Calculated properties

- Li3VS4 (P-43m): PBE density ρ 1.56 g cm⁻³, energy above the convex hull of competing phases -30 meV atom⁻¹, E_coh per atom 3.94 eV atom⁻¹
- Ag2CuRu (P3m1): PBEsol density ρ 10.88 g cm⁻³, ⟨d_NN⟩ 2.646 angstrom, unit-cell parameter a 2.721 angstrom, unit-cell edge length c 9.060 angstrom, mean Ru-site bond distance (CN = 12) 2.714 angstrom
- CuCr2S3Cl (R-3m): PBE density ρ 3.95 g cm⁻³, energy above the convex hull of competing phases 49 meV atom⁻¹, E_coh per atom 3.87 eV atom⁻¹
- Zr4RhPd (I422): r2SCAN density ρ 7.97 g cm⁻³, energy above the convex hull of competing phases 16 meV atom⁻¹, E_coh per atom 5.91 eV atom⁻¹, DOS(E_F) 1.17 per eV per atom
- RbFeF4 (P4/mmm): r2SCAN+U density ρ 3.71 g cm⁻³, energy above the convex hull of competing phases 14 meV atom⁻¹
- W2MnB6 (Cmcm): PBE density ρ 9.90 g cm⁻³, energy above the convex hull of competing phases 72 meV atom⁻¹, E_coh per atom 6.76 eV atom⁻¹, DOS(E_F) 0.33 per eV per atom
- B2 NaCl (Pm-3m): r2SCAN density ρ 2.33 g cm⁻³, energy above the convex hull of competing phases 158 meV atom⁻¹ [experiment: NaCl (face-centred cubic, Fm-3m): density 2.16 g/cm³]
- EuB4O7 (Pmn21): r2SCAN density ρ 5.07 g cm⁻³, E_coh per atom 6.65 eV atom⁻¹
- (C2H10N2)(Br2)Br2 (C2/c): r2SCAN+rVV10 density ρ 2.75 g cm⁻³, energy above the convex hull of competing phases 81 meV atom⁻¹, E_coh per atom 3.39 eV atom⁻¹
- MgSiO2(OH)2 (P2_1/c): r2SCAN+rVV10 density ρ 3.50 g cm⁻³, energy above the convex hull of competing phases 126 meV atom⁻¹, E_coh per atom 5.08 eV atom⁻¹ [experiment: MgSiO2(OH)2 (phase H, Pnnm): density 3.466 g/cm³]
- KMg2Zn2P3 (R-3m): r2SCAN density ρ 2.99 g cm⁻³, E_coh per atom 2.75 eV atom⁻¹
- ZrRuTe (F-43m): r2SCAN density ρ 8.53 g cm⁻³, energy above the convex hull of competing phases -53 meV atom⁻¹, E_coh per atom 5.58 eV atom⁻¹
- Bi8B27O36F9 (P1): r2SCAN+rVV10 density ρ 4.22 g cm⁻³, energy above the convex hull of competing phases 50 meV atom⁻¹, E_coh per atom 6.10 eV atom⁻¹
- delafossite YCuO2 (R-3m): r2SCAN+rVV10 density ρ 5.05 g cm⁻³, energy above the convex hull of competing phases 36 meV atom⁻¹, E_coh per atom 6.16 eV atom⁻¹
- rock-salt CaS (Fm-3m), +0.8% biaxial strain in the (001) plane: PBEsol density ρ 2.647 g cm⁻³, ⟨d_NN⟩ 2.808 angstrom, d_min(S–first shell) 2.808 angstrom, distance from sulfur to the furthest atom in its first coordination sphere 2.838 angstrom, strain perpendicular to the (001) plane -0.264 % [experiment: unstrained CaS (cubic, Fm-3m): density 2.59 g/cm³ (298 K)]
- Cu3Si (Pm-3m): r2SCAN density ρ 7.81 g cm⁻³, energy above the convex hull of competing phases 34 meV atom⁻¹, E_coh per atom 4.13 eV atom⁻¹, DOS(E_F) 0.27 per eV per atom
- SrPt3 (R-3m): r2SCAN density ρ 14.49 g cm⁻³, energy above the convex hull of competing phases -1 meV atom⁻¹, E_coh per atom 5.49 eV atom⁻¹, DOS(E_F) 0.54 per eV per atom
- KCu2F5 (C2/c): r2SCAN density ρ 3.88 g cm⁻³, energy above the convex hull of competing phases 33 meV atom⁻¹, E_coh per atom 3.78 eV atom⁻¹
- KAuO2 (Cmcm): r2SCAN density ρ 5.84 g cm⁻³, energy above the convex hull of competing phases 6 meV atom⁻¹, E_coh per atom 3.39 eV atom⁻¹ [experiment: KAuO2 (Pmmm): density 7.06 g/cm³ (X-ray powder diffraction)]
- Cs9Mn5F24 (P4/mmm): r2SCAN+U density ρ 4.34 g cm⁻³, energy above the convex hull of competing phases 24 meV atom⁻¹
- BaEr2NiO5 (Immm): r2SCAN+U density ρ 8.44 g cm⁻³, energy above the convex hull of competing phases 12 meV atom⁻¹
- CrB-type MnB: PBE density ρ 6.57 g cm⁻³, energy above the convex hull of competing phases 6 meV atom⁻¹, E_coh per atom 5.56 eV atom⁻¹, DOS(E_F) 0.49 per eV per atom [experiment: MnB (orthorhombic, Pnma): density 6.45 g/cm³ (298 K)]
- NaClO4·H2O (C2/c): r2SCAN+rVV10 density ρ 2.22 g cm⁻³, energy above the convex hull of competing phases 40 meV atom⁻¹, E_coh per atom 3.20 eV atom⁻¹ [experiment: NaClO4(H2O)1 (phase not stated): density 2.02 g/cm³ (hexagonal)]
- Ru2FeSn (Fm-3m): r2SCAN density ρ 10.58 g cm⁻³, energy above the convex hull of competing phases -41 meV atom⁻¹, E_coh per atom 5.23 eV atom⁻¹, DOS(E_F) 0.47 per eV per atom